Computed values

| Compound | Symmetry | Method | Result |
|---|---|---|---|
| zinc oxide | P3m1 | PBEsol | conventional cell volume (Z = 6) 141.3 Å³; volume per atom 11.77 Å³ |
| Ag1 Au1 La4 Rh4 | C2/m | PBEsol | unit-cell volume (20 atoms) 451.0 Å³ |
| Al2 C2 Sr1 | Fddd | r2SCAN | conventional cell volume (40 atoms) 558.8 Å³; volume per atom 13.97 Å³ |
| La3Pd4Ga4 | Immm | r2SCAN | unit-cell volume (22 atoms) 474.5 Å³ |
| cristobalite-type boron arsenate | I-4 | r2SCAN+rVV10 | unit cell volume (Z = 2) 133.9 Å³ |
| Bi1 Sb1 Te1 | Pnma | PET-MAD-S 1.6 (machine-learned potential) | unit-cell volume (12 atoms) 412.0 Å³; volume per atom 34.34 Å³ |
| Ag1 P2 Se6 Y1 | P-31c | r2SCAN+rVV10 | unit cell volume (Z = 2) 509.6 Å³ |
| Zn7BeTeSe7 | P3m1 | r2SCAN | unit cell volume 364.0 Å³; number of atoms in the cell 16 |
| Pb1 Se1 Te1 Zn1 | R3m | PBEsol | unit cell volume (hexagonal axes) 396.2 Å³; number of atoms in the cell 12 |
| C1 Nb1 Si1 Ti1 | R3m | PBEsol | cell volume (hexagonal axes, 12 atoms) 159.8 Å³ |
| lithium nickel phosphate | Cmcm | r2SCAN+U+rVV10 | unit cell volume 264.9 Å³; number of atoms in the cell 28; volume per atom 9.460 Å³ |
| Ga2 La1 Ni1 Pt4 | R-3m | PBEsol | cell volume (hexagonal axes) 405.2 Å³; number of atoms in the cell 24 |
| Al1 Ir5 Ta4 | Pmmm | r2SCAN | cell volume V (Z = 1) 155.2 Å³ |
| Hf1 Sb2 Ti3 | I4mm | r2SCAN | conventional cell volume 234.5 Å³; number of formula units Z 2 |
| Ag1 In2 Na1 Se4 | C2 | PET-MAD-S 1.6 (machine-learned potential) | unit cell volume (16 atoms) 466.6 Å³ |
| Cd1 F4 Tl2 | C2/m | r2SCAN | unit cell volume (28 atoms) 528.9 Å³; volume per atom 18.89 Å³ |
| Co4 Fe3 | I4/mmm | r2SCAN | unit cell volume 158.1 Å³; number of formula units Z 2 |
| Cs2 Se7 Sn3 | C2/c | r2SCAN+rVV10 | unit cell volume (Z = 8) 4293 Å³ |
| Ga2 In1 N2 Sb1 | P3m1 | rev-vdW-DF2 | unit cell volume 110.0 Å³; number of atoms in the cell 6 |
| Al2 Cu2 Fe1 In2 | F222 | r2SCAN | unit-cell volume 454.0 Å³; number of formula units Z 4 |
| As1 Cs2 F6 Rb1 | Fm-3m | SevenNet-l3i5 (machine-learned potential) | unit cell volume 884.0 Å³; number of atoms in the cell 40; volume per atom 22.10 Å³ |
| copper(II) sulfide | P-3m1 | r2SCAN+rVV10 | cell volume V 132.7 Å³; number of formula units Z 4 |
| Ge4 Ni2 Ti1 Zr1 | P4mm | PBEsol | cell volume 119.9 Å³; number of formula units Z 1 |
| N1 O2 Sc1 Ti1 | I2_12_12_1 | r2SCAN+D3(BJ) | unit cell volume 212.8 Å³; number of atoms in the cell 20 |